Task: estimate the r²SCAN result for Fe1 Ir2 Mn1 Ta2 Zn2 (space group No. 115).
Answer: magnitude of the Zn quadrupole coupling constant 1.73 MHz and highest pure quadrupole resonance frequency of zinc 0.511 MHz

Task: estimate the r²SCAN result for CeIr5 intermetallic (space group No. 191).
Answer: mean atoms-in-molecules (AIM) basin volume for Ce 18.1 Å³ and mean atoms-in-molecules (AIM) basin volume for Ir 17.2 Å³

Task: estimate the HSE result for Tl4CePm3S8 (thallium cerium promethium sulfide) (space group No. 166) (remark: 4f levels left out).
Answer: calculated electronic band gap 2.24 eV

Task: estimate the r2SCAN+rVV10 result for TlErS2 (thallium erbium sulfide) (space group No. 166) (remark: 4f levels left out).
Answer: E above hull 0.0 meV/atom, density ρ 7.19 g/cm^3 and ΔE_f with SOC -1.704 eV per atom
As measured, it has a density of 6.9 g/cm³ (alpha-NaFeO2 type).

Task: estimate the r2SCAN+rVV10 result for Pd2SnO6 (palladium tin oxide) (space group No. 12).
Answer: second-order elastic constant C11 140 GPa, second-order elastic constant C12 72.3 GPa, second-order elastic constant C13 97.6 GPa, second-order elastic constant C22 355 GPa, second-order elastic constant C23 58.0 GPa and second-order elastic constant C33 139 GPa

Q: What does GGA-PBEsol give for PtRh intermetallic (space group No. 187)?
A: The lowest optical phonon frequency at Γ (imaginary shown as negative) is 93.66 cm^-1, the phonon-limited in-plane resistivity ρ_ab at 300 K is 16.14 μΩ-cm, the phonon-limited resistivity along the c axis at 300 K is 14.04 μΩ-cm, the dimensionless electron–phonon coupling λ_el-ph is 0.709 and the electron mean free path (EMFP) at 300 K is 3.026 nm.

Task: estimate the r²SCAN result for H as an interstitial at the interface of WSi2(110) on Si(111) (1.95×10¹⁴ per cm²) (remark: another sort of site lies lower; a nearly equal site gives another shift; a lone dopant may differ; an idealized interface; this method failed its lab check).
Answer: n-SBH shift relative to the undoped interface -0.17 eV

Task: estimate the r2SCAN and HSE06 result for Y2IrO6 (yttrium iridium oxide) (space group No. 136).
Answer: band center of the strongest IR absorption 543 cm^-1, IR intensity of the most intense mode 4409 km/mol, total integrated IR intensity 12536 km/mol and max. polar LO freq. 747 cm^-1

Task: estimate the r²SCAN result for Nb5S4 (space group I4/m).
Answer: shear modulus 65.6 GPa, Young's modulus E 171 GPa, transverse contraction ratio 0.30, density ρ 6.33 g/cm^3, B 143 GPa and elastic anisotropy index Aᵁ 1.7

Task: estimate the r²SCAN result for Hf3Cu4Ga2 intermetallic (space group No. 12).
Answer: Im ε_inter at ħω = 3 eV 11 and Im ε_inter at ħω = 5 eV 11

Q: What does HSE give for AgCrMo2O8 (silver chromium molybdenum oxide) (space group No. 164)?
A: The maximum absolute site-projected moment within Cr spheres is 2.40 μB.

Task: estimate the r2SCAN with HSE06 band edges result for S on O's site in rutile SnO2 (space group P42/mnm) (remark: further charges may be stable).
Answer: 300 K emission peak width (FWHM) for capture of a CBM electron by the +1 charge state 0.53 eV

Q: What does r²SCAN give for YSc4 intermetallic (space group No. 139)?
A: The average DOS within approximately ±0.2 eV of the Fermi level is 1.913 states/eV per atom, the isotropic shear modulus μ (Hill approximation) is 16.34 GPa, the VRH Young's modulus is 44.08 GPa, the single-crystal elastic constant C11 is 82.98 GPa, the single-crystal elastic constant C12 is 17.12 GPa and the single-crystal elastic constant C13 is 45.68 GPa.

Task: estimate the r²SCAN result for As2 O8 Pb1 Sn1 (space group No. 12).
Answer: electric field gradient (EFG) V_zz at lead nuclei -19.0 ×10²¹ V/m², lead electric field gradient (EFG) asymmetry parameter 0.48, electric field gradient (EFG) V_zz at tin nuclei -6.13 ×10²¹ V/m², tin electric field gradient (EFG) asymmetry parameter 0.09, electric field gradient (EFG) V_zz at arsenic nuclei -7.88 ×10²¹ V/m² and arsenic electric field gradient (EFG) asymmetry parameter 0.07

Q: What does HSE06+BSE give for K2LiIrH6 (potassium lithium iridium hydride) (space group No. 164)?
A: The real part of the complex refractive index at 589 nm with excitonic effects is 1.913.

Q: What does r²SCAN give for As1 Au1 Ge1 (space group No. 5)?
A: The hole Fröhlich mass is 0.29 m₀ and the m_e* (Fröhlich model) is 0.16 m₀.

Task: estimate the r2SCAN+U result for Fe1 O7 P2 Rb1(0 0 1) (space group No. 14) (top layer a half layer of O, then a half layer of O and Rb).
Answer: surface energy σ 0.50 J/m2

Q: What does r²SCAN give for Ge1 Mo1 Si2 Ti4 (space group No. 65)?
A: The density ρ is 5.784 g/cm^3, the average nearest-neighbor distance is 2.709 angstrom, the a is 5.694 angstrom, the unit-cell parameter b is 14.75 angstrom and the c-axis length is 5.692 angstrom.

Q: What does r²SCAN give for Ag3 S4 Sb1 (space group No. 31)?
A: The largest thickness-shear coupling k² is 7.8 %, the largest thin-film piezoelectric coefficient e_31,f is 0.55 C/m² and the energy-harvesting figure of merit FOM_max is 3.2 GPa.

Q: What does r²SCAN give for Sr4ZnGa3 intermetallic (space group No. 44)?
A: The K_0 is 29 GPa.

Q: What does r²SCAN give for a pair made of a substitutional Ti impurity at the Hf site and a Hf vacancy defect in polar orthorhombic HfO2 (space group No. 29) (remark: Ti_Hf–v_Hf(-4) may not be converged; Ti_Hf–v_Hf can rearrange into a lower defect)?
A: The metastable transition level (4−/3−) above E_v is 0.97 eV.

Task: estimate the evGW0 from r2SCAN result for cristobalite-type BPO4 (space group No. 82).
Answer: smallest direct gap from eigenvalue self-consistent GW0 12.06 eV

Q: What does r²SCAN give for Sr2VMoO6 (strontium vanadium molybdenum oxide) (space group No. 225)?
A: The magnetization M is 0.00 μ_B/atom.

Q: What does r2SCAN + spin-orbit coupling give for Ba3Mg2Cu2P4 (barium magnesium copper phosphide) (space group No. 164) (remark: The undoped crystal's own electrons and holes change the coefficient by 10 μV/K or more up to 10¹⁸ per cm³ at 300 K, up to 10¹⁹ at 600 K and up to 10²⁰ at 900 K, and the second set's often at heavier doping and lower temperature too. Those values hang on the gap, and on giving electrons and holes the same relaxation time. r2SCAN usually makes a gap too narrow. HSE06 gives these bands a gap of 0.72 eV)?
A: The σ_aa/τ at zero doping and T = 300 K is 0.036 ×10¹⁸ per Ω m s, the σ_aa/τ at zero doping and T = 600 K is 1.0 ×10¹⁸ per Ω m s, the σ_aa/τ at zero doping and T = 900 K is 3.7 ×10¹⁸ per Ω m s, the ratio of c-axis electrical conductivity to relaxation time at 300 K without doping is 0.0014 ×10¹⁸ per Ω m s, the ratio of c-axis electrical conductivity to relaxation time at 600 K without doping is 0.025 ×10¹⁸ per Ω m s and the ratio of c-axis electrical conductivity to relaxation time at 900 K without doping is 0.072 ×10¹⁸ per Ω m s.